DFT results

monoclinic Al6Te5Se3 (space group Pm, no. 6) by rev-vdW-DF2 -> volume of the unit cell 357.7 Å³, number of formula units Z 1, volume per atom 25.55 Å³
CuAlSn2 (space group C2) by r²SCAN -> unit-cell volume (160 atoms) 3896 Å³
Mo5Ge3 (space group P63/mcm) by GGA-PBE -> unit cell volume (Z = 2) 247.4 Å³
monoclinic AgIr(SO4)2 (space group C2/m, no. 12) by HSE -> unit cell volume 315.1 Å³, number of atoms in the cell 24, volume per atom 13.13 Å³
trigonal Sc2Ge2Te5 (space group P-3m1, no. 164) by DFT-LDA -> unit-cell volume (Z = 1) 241.3 Å³
FeNiSbCl (space group P3m1) by GGA-PBEsol -> unit cell volume 66.67 Å³, number of formula units Z 1, volume per atom 16.67 Å³
tetragonal Zr2O3 (space group P-4m2, no. 115) by r²SCAN -> cell volume (Z = 1) 56.35 Å³
orthorhombic La2Au (space group Pnma, no. 62) by GGA-PBE -> cell volume V (Z = 4) 369.6 Å³
orthorhombic Sn3SiGe4 (space group Amm2, no. 38) by PET-MAD-S 1.6 (machine-learned potential) -> unit cell volume (16 atoms) 433.5 Å³
tetragonal MgCd4Se5 (space group I-4, no. 82) by PBEsol+D3(BJ) -> cell volume 549.6 Å³, number of formula units Z 2
orthorhombic Cs3TaS2Po2 (space group Fmm2, no. 42) by GGA-PBEsol -> unit cell volume (Z = 4) 1391 Å³
hexagonal Cr2N by r²SCAN -> unit cell volume (Z = 3) 86.11 Å³
rhombohedral CdSnAs2 (space group R3m, no. 160) by GGA-PBEsol -> volume of the conventional unit cell (hexagonal axes) 338.7 Å³, number of atoms in the cell 12
rhombohedral BaSnF6 (space group R-3, no. 148) by r²SCAN -> cell volume (hexagonal axes) 348.7 Å³, number of atoms in the cell 24, volume per atom 14.53 Å³
orthorhombic CaZn2Si2 (space group Imm2, no. 44) by PET-MAD-S 1.6 (machine-learned potential) -> volume of the conventional unit cell 178.6 Å³, number of formula units Z 2
tetragonal NaCa2Cu6Ge6 (space group I4/mmm, no. 139) by GGA-PBEsol -> unit cell volume 507.0 Å³, number of atoms in the cell 30